- tetragonal ordered MnAl₀.₅Ga₀.₅ (P4/mmm): r2SCAN net magnetic moment μ 1.39 Bohr magnetons per atom
- monoclinic Mg₂Si₂As₃P (C2): HSE06 with spin–orbit coupling intrinsic S at 900 K -369 μV K⁻¹
- orthorhombic NaSb₃O₄Br₂ (Amm2): HSE06 computed minimum direct band gap 3.46 eV, computed E_gap with SO coupling 2.38 eV, computed spin-orbit-corrected direct band-gap energy 3.42 eV
- orthorhombic Cu₂GeSe₃: r2SCAN enthalpy of formation -0.29 eV atom⁻¹; vs measured: formation enthalpy = -174.5 kJ/mol (298 K, EMF)
- triclinic magnesium vanadium oxide (MgVO₃) (P1̄): r2SCAN+U ρ 4.09 g/cc
- hexagonal Ca₄Al₅ intermetallic (P6₃/mmc): r2SCAN Re(ε) at 633 nm -2.9, optical dielectric constant (imaginary part, 633 nm) 22
- monoclinic Sr₂Ir₂In₃ intermetallic (C2/m): r2SCAN nearest-neighbour bond length d(Ir–In) 2.70 angstrom, nearest-neighbour bond length d(Sr–Ir) 3.08 angstrom
- Mg2Pd6Te (P-62m): r2SCAN nearest-neighbour bond length d(Mg–Pd) 2.62 angstrom, nearest-neighbour bond length d(Pd–Te) 2.71 angstrom
- orthorhombic CaLaSn₂ intermetallic (Amm2): PBEsol with spin–orbit coupling critical temperature for superconductivity with Coulomb parameter μ* = 0.10 0.33 K, critical temperature for superconductivity with Coulomb parameter μ* = 0.16 0.00 K
- Sr6SeTe5 (C2/m), Bi substituting for Te (site 1 of 3), 1 in 15: PBEsol energy of substitution 2.72 eV
- rhombohedral tantalum titanium nitride (TaTi₂N₃) (R32): PBEsol room-temperature resistivity 28.9 uOhm cm
- double perovskite Sr₂MgMoO₆ (I4/m), Li dopant on a Sr site (Li_Sr): r2SCAN with HSE06 band edges (remark: further charges may be stable) charge-state transition level (+/−) referenced to the VBM 0.86 eV, charge-state transition level (+/−) under the CBM 2.68 eV
- Y2Cu2In (P4/mbm): r2SCAN+rVV10 DOS near EF (about ±0.2 eV) 0.740 states/eV per atom
- orthorhombic hafnium zirconium nitride (Hf₂ZrN) (Cmmm), spin-restricted: r2SCAN enthalpy of formation -1.04 eV atom⁻¹
- orthorhombic hafnium platinum nitride (Hf₂PtN) (Cmcm): r2SCAN enthalpy of formation -1.45 eV atom⁻¹
- monoclinic strontium iron platinum oxide (Sr₂FePtO₆) (P2₁/c), at T = 300 K: r2SCAN+U lattice contribution to the thermal conductivity along a within one grain of size 100 nm 2.2 W m⁻¹ K⁻¹, lattice thermal conductivity along the b axis within a single 100 nm grain 2.4 W m⁻¹ K⁻¹, lattice thermal conductivity along the c axis within a single 100 nm grain 2.0 W m⁻¹ K⁻¹
- rhombohedral Cu₃VTe₃S (R3m): r2SCAN computed bandgap 0.60 eV
- Zn2TiO4 (P4322), interstitial H: DD-RSH-CAM charge-state transition level (+/0) referenced to the VBM 4.38 eV, charge-state transition level (0/−) referenced to the VBM 5.54 eV
- NaLiSnO3 (C2/m): r2SCAN convex hull distance ΔE_hull 8 meV per atom, cohesive energy Ec 4.40 eV atom⁻¹, ρ 4.93 g/cc, formation energy E_f calculated with spin–orbit coupling (SOC) -1.987 eV atom⁻¹
- tetragonal beryllium cadmium tin oxide (BeCdSnO₄) (I4̄): PBEsol enthalpy of formation -1.74 eV atom⁻¹
- triclinic niobium sulfide (Nb₃S₅) (P1): r2SCAN shear elastic modulus 62.1 GPa, E-modulus 151 GPa, ν 0.22, ρ 4.95 g/cc, incompressibility K 85.8 GPa, AU 0.30
- monoclinic SrLaZnRuO₆ (Pc): r2SCAN root mean square displacement (RMSD) of Sr along the crystallographic a axis at 298 K 0.083 angstrom, RMS atomic displacement (Sr, b axis, 298 K) 0.086 angstrom, 298 K rms displacement ⟨u_c²⟩^(1/2) of strontium atoms 0.085 angstrom, root mean square displacement (RMSD) of La along the crystallographic a axis at 298 K 0.080 angstrom, RMS atomic displacement (La, b axis, 298 K) 0.082 angstrom, 298 K rms displacement ⟨u_c²⟩^(1/2) of lanthanum atoms 0.082 angstrom
- Ba6N3IBr2 (P-3m1): r2SCAN+rVV10 convex hull distance ΔE_hull 1 meV per atom, cohesive energy Ec 4.11 eV atom⁻¹, ρ 5.39 g/cc, formation energy E_f calculated with spin–orbit coupling (SOC) -1.431 eV atom⁻¹
- cubic BaMg₅ intermetallic (F4̄3m): r2SCAN intensity reflection coefficient at 450 nm 77 %, intensity reflection coefficient at 550 nm 78 %, intensity reflection coefficient at 633 nm 81 %, intensity reflection coefficient at 650 nm 80 %